DFT results

Crystal & Theory & Remark & Result \\
\hline
P63/mmc SrAgP(0001) on P6322 BaAl2O4(0001) & r2SCAN+rVV10 & - & work of separation per unit area 1.57 J/m^2; shortest interatomic distance across the interface 2.33 Å; interface dipole -1.60 eV \\
P63/mmc Ta2AlC(0001) on P6/mmm FeSn(0001) & r2SCAN+rVV10 & - & work of separation per unit area 4.85 J/m^2; shortest interatomic distance across the interface 2.55 Å; V$_{CPD}$ 0.380 eV \\
Sr(10-11)/TaN(10-10) [P-62m] interface & r2SCAN+rVV10 & - & work of separation per unit area 2.39 J/m^2; shortest interatomic distance across the interface 2.40 Å; V$_{CPD}$ -1.23 eV \\
HfN(100)/hexagonal C(0001) interface & r2SCAN+rVV10 & - & work of separation per unit area 1.04 J/m^2; shortest interatomic distance across the interface 2.60 Å; V$_{CPD}$ -1.75 eV \\
TaRu(101)/WP$_2$(010) interface & r2SCAN+rVV10 & - & work of separation per unit area 2.96 J/m^2; shortest interatomic distance across the interface 2.28 Å; V$_{CPD}$ -0.32 eV \\
Nb$_2$AgTe$_4$ bilayer & r2SCAN+rVV10 & this method failed a lab check: work of separation & separation energy per unit area 0.459 J/m^2 \\
Hf(10-11)/ZnSe(110) interface & r2SCAN+rVV10 & this method failed a lab check: work of separation & work of separation per unit area 2.14 J/m^2 \\
KSmS$_2$(0001)/MgTe$_2$O$_5$(010) interface & r2SCAN+rVV10 & - & work of separation per unit area 0.229 J/m^2; shortest interatomic distance across the interface 2.69 Å; interface dipole -1.21 eV \\
AgI(110)/SnO$_2$(100) interface & r2SCAN+rVV10 & - & work of separation per unit area 0.462 J/m^2; shortest interatomic distance across the interface 2.36 Å; interface dipole -0.691 eV \\
CdP$_2$(110)/ferroelectric orthorhombic ZrO$_2$(210) interface & r2SCAN+rVV10 & - & work of separation per unit area 1.02 J/m^2; shortest interatomic distance across the interface 2.17 Å; interface dipole 0.73 eV \\
P63/mmc MoTe2(0001) on R-3m KErS2(0001) & r2SCAN+rVV10 & - & work of separation per unit area 0.24 J/m^2; shortest interatomic distance across the interface 3.47 Å; interface dipole 2.15 eV \\
ScAl$_3$(100)/TbTe(100) interface & r2SCAN+rVV10 & - & work of separation per unit area 1.23 J/m^2; shortest interatomic distance across the interface 2.92 Å; V$_{CPD}$ 1.10 eV \\
CaAg(010)/SiC(110) [F-43m] interface & r2SCAN+rVV10 & this method failed a lab check: work of separation & work of separation per unit area 1.86 J/m^2 \\
R-3m SrCN2(01-12) on I-42d CuInS2(110) & r2SCAN+rVV10 & - & work of separation per unit area 0.933 J/m^2; shortest interatomic distance across the interface 2.17 Å; interface dipole -2.28 eV \\
Na$_2$O(111)/CaMg$_2$N$_2$(10-11) interface, lattice match 2 & r2SCAN+rVV10 & - & work of separation per unit area 0.945 J/m^2; shortest interatomic distance across the interface 1.99 Å; interface dipole -1.53 eV \\
AuI(001)/ferroelectric orthorhombic ZrO$_2$(110) interface & r2SCAN+rVV10 & - & work of separation per unit area 0.377 J/m^2; shortest interatomic distance across the interface 2.99 Å; interface dipole -0.246 eV \\
CuAl$_2$(101)/ScGe$_2$(001) interface & r2SCAN+rVV10 & - & work of separation per unit area 1.99 J/m^2; shortest interatomic distance across the interface 2.31 Å; V$_{CPD}$ 0.40 eV \\
Fm-3m Li2S(110) on I4/mmm Bi2O2Se(103) & r2SCAN+rVV10 & - & work of separation per unit area 0.705 J/m^2; shortest interatomic distance across the interface 1.89 Å; interface dipole -0.0843 eV \\
YCu$_5$(10-10)/Ag$_2$BaGeS$_4$(110) interface & r2SCAN+rVV10 & this method failed a lab check: work of separation & work of separation per unit area 1.75 J/m^2 \\
K$_2$MgH$_4$(001)/BaSnO$_3$(110) interface, lattice match 2 & r2SCAN+rVV10 & - & work of separation per unit area 0.427 J/m^2; shortest interatomic distance across the interface 2.53 Å; interface dipole -1.04 eV \\
NbSe$_3$(10-1)/Cu(110) interface & r2SCAN+rVV10 & - & work of separation per unit area 1.17 J/m^2; shortest interatomic distance across the interface 2.43 Å; V$_{CPD}$ 0.19 eV \\
Na(100)/Zr$_9$S$_2$(001) interface & r2SCAN+rVV10 & - & work of separation per unit area 1.28 J/m^2; shortest interatomic distance across the interface 3.31 Å; V$_{CPD}$ -0.939 eV \\
F-43m CuI(110) on P42/mnm GeO2(100) & r2SCAN+rVV10 & - & work of separation per unit area 0.37 J/m^2; shortest interatomic distance across the interface 2.15 Å; interface dipole -0.77 eV \\
TaON(111)/Ag$_2$ZnSnS$_4$(110) interface & r2SCAN+rVV10 & - & work of separation per unit area 0.702 J/m^2; shortest interatomic distance across the interface 2.17 Å; interface dipole -0.104 eV \\
P4mm PbTiO3(100) on R-3m Bi2Te2Se(0001) & r2SCAN+rVV10 & - & work of separation per unit area 0.38 J/m^2; shortest interatomic distance across the interface 3.27 Å; interface dipole 0.49 eV \\
TiTc(100)/bcc W(100) interface, lattice match 4 & r2SCAN+rVV10 & - & work of separation per unit area 9.38 J/m^2; shortest interatomic distance across the interface 2.67 Å; V$_{CPD}$ -0.135 eV \\
La$_4$Ti$_3$O$_{12}$(0001)/SnO$_2$(101) interface & r2SCAN+rVV10 & - & work of separation per unit area 1.25 J/m^2; shortest interatomic distance across the interface 2.05 Å; interface dipole -1.55 eV \\
TiO$_2$(112) [I4$_1$/amd]/tetragonal ZrO$_2$(100) interface, lattice match 2 & r2SCAN+rVV10 & - & work of separation per unit area 1.38 J/m^2; shortest interatomic distance across the interface 1.78 Å; interface dipole 1.52 eV \\
WSe$_2$(0001)/MgAl$_2$C$_2$(0001) interface & r2SCAN+rVV10 & - & work of separation per unit area 0.623 J/m^2; shortest interatomic distance across the interface 2.73 Å; interface dipole 0.124 eV \\
I4/mcm W2B(001) on I-42d ZnSiAs2(100) & r2SCAN+rVV10 & this method failed a lab check: work of separation & work of separation per unit area 2.91 J/m^2 \\
KNbO$_3$(100)/Si(110) interface, lattice match 3 & r2SCAN+rVV10 & - & work of separation per unit area 1.16 J/m^2; shortest interatomic distance across the interface 1.66 Å; interface dipole -2.90 eV \\
P4/mmm TiAl(110) on Fm-3m TiN(100) & r2SCAN+rVV10 & - & work of separation per unit area 2.02 J/m^2; shortest interatomic distance across the interface 2.09 Å; V$_{CPD}$ 1.38 eV \\